Simulation summary

At the HSE level, the (100) surface of InGa7Sb8 (space group F-43m) (ending in half a plane of Ga over 4 Sb, from the bulk band edges) shows a surface electron affinity of 3.94 eV.

According to r²SCAN, YTiNi2 (space group P4/mmm) has an average QTAIM atomic volume of Y of 15.8 Å3, an average QTAIM atomic volume of Ti of 10.1 Å3 and an average QTAIM atomic volume of Ni of 19.1 Å3.

At the the RPA on formation and cohesion (on r2SCAN's orbitals) level, B6Sb (space group R-3m) shows a RPA energy of formation ΔE_f of -0.02 eV atom⁻¹ and a RPA cohesive energy of 5.21 eV atom⁻¹.

At the r²SCAN level, the (312) surface plane of Co2B (space group I4/mcm) shows a work function φ of 4.76 eV.

According to r2SCAN+rVV10 with HSE06 band edges, a Te vacancy in LaGaTe2 (space group P21/m) (site 2e at 0.72 0.25 0.93) has a zero-phonon line for electron capture in charge state +1 of 0.80 eV, a lattice reorganization energy λ (e⁻ capture, initial q = +1) of 0.34 eV, an average phonon energy for electron capture in charge state +1 of 8 meV, a Huang–Rhys factor S (lower bound, electron capture, q = +1) of 43.5, a configuration-coordinate crossing-point barrier for electron capture by the +1 charge state of 0.15 eV and an E_em (radiative e⁻ capture, initial charge +1) of 0.45 eV.

According to r²SCAN, Ce2PuN2Te2 (space group C2/m) has an average QTAIM atomic volume of Ce of 20.5 Å3, an average QTAIM atomic volume of Pu of 19.7 Å3, an average QTAIM atomic volume of N of 14.9 Å3 and an average QTAIM atomic volume of Te of 39.4 Å3.

According to r2SCAN+U, CuCd2V2O8 (space group P-1) has an average QTAIM atomic volume of Cu of 11.9 Å3, an average QTAIM atomic volume of Cd of 14.6 Å3, an average QTAIM atomic volume of V of 7.2 Å3 and an average QTAIM atomic volume of O of 14.3 Å3.

According to r²SCAN, Au5In (space group C2/m) has a stiffness matrix element C46 of -1.9 GPa.

According to r²SCAN, GeSi9C2 (space group Pmm2) (+2.4% uniaxial strain along [100]) has a minimum optical phonon frequency ω_min at the Γ point (imaginary modes negative) of 90.25 1/cm.

According to r²SCAN, YPd4Ag (space group F-43m) has an Im ε_inter at ħω = 3 eV of 9.8 and an Im ε_inter at ħω = 5 eV of 7.8.

At the GGA-PBEsol level, Zn3Se2Te (space group Imm2) (+3% biaxial strain in the (001) plane, other dimensions held) shows a theoretical lowest direct bandgap of 0.827 eV.

At the r2SCAN+U level, Cu2Ti3Sb(PO4)6 (space group R3) shows a total magnetic moment per atom of 0.03 μB/atom.